At the r²SCAN level, tetragonal La2PtIn8 (No. 123) shows an imaginary part of the interband dielectric function at 0.5 eV of 74, an imaginary part of the interband dielectric function at 0.75 eV of 49, an imaginary part of the interband dielectric function at 1 eV of 38, an imaginary part of the interband dielectric function at 1.25 eV of 34, an imaginary part of the interband dielectric function at 1.5 eV of 30 and an imaginary part of the interband dielectric function at 2 eV of 26.

At the r2SCAN+U level, V2SiO4 (Pnma) shows a B/G ratio of 2.07, a longitudinal sound velocity v_L of 7.51 km/s, a sound velocity v_T (shear mode) of 4.07 km/s, a mean sound velocity v_m of 4.54 km/s, a θ_D of 607 K and a minimum lattice thermal conductivity of 1.8 W/m·K.

According to r²SCAN, monoclinic Y4GaSn (No. 15) has a zz component of the Ga electric-field-gradient tensor in its principal axis system of 8.15 ×10²¹ V/m², a Ga quadrupolar coupling magnitude of 33.7 MHz, a max. NQR freq. (Ga) of 16.8 MHz and a zz component of the Sn electric-field-gradient tensor in its principal axis system of 12.4 ×10²¹ V/m².

At the r²SCAN level, cubic MgMnCu4 (No. 216) shows an average Bader charge of Mg of 1.59 e, an average Bader charge of Mn of 0.50 e and an average Bader charge of Cu of -0.52 e.

According to r²SCAN, CaRh2B2 (Fddd) has a vibrational Helmholtz energy A_vib at 50 K of 58 meV atom⁻¹, a vibrational Helmholtz energy A_vib at 100 K of 56 meV atom⁻¹, a vibrational Helmholtz energy A_vib at 200 K of 45 meV atom⁻¹, a vibrational Helmholtz energy A_vib at 298 K of 26 meV atom⁻¹, a vibrational Helmholtz energy A_vib at 600 K of -71 meV atom⁻¹ and a vibrational Helmholtz energy A_vib at 1000 K of -256 meV atom⁻¹.

According to r²SCAN, BaGeF6 (Fm-3m) has a shortest Ge–F bond length of 1.80 Å and a shortest Ba–F bond length of 2.59 Å.

According to GGA-PBEsol, In2CN2O2 (P-3m1) (remark: doubtful) has a directional harmonic mean hole mass ⟨1/m_h*⟩⁻¹ of 1.324 m_e.

According to r²SCAN, rhombohedral Y6ZrO12 (No. 148) has an elastic stiffness constant C15 of 3.7 GPa.

At the HSE level, trigonal AcInTeO6 (No. 163) shows a calculated lowest direct bandgap of 4.52 eV, a calculated band gap with SOC of 4.45 eV and a calculated direct gap E_g,dir with spin-orbit coupling included of 4.45 eV.

According to r²SCAN, orthorhombic Fe5PdPt6 (No. 65) has a spontaneous magnetization of 1.31 T and a degree of spin polarisation at the Fermi energy of -48 %.

At the HSE level, PbNbVO6 (P3) shows a calculated E_gap of 3.0 eV.

According to r²SCAN, YTaRh2 (P4/mmm) has an imaginary part of the interband dielectric function at 3 eV of 13 and an imaginary part of the interband dielectric function at 5 eV of 13.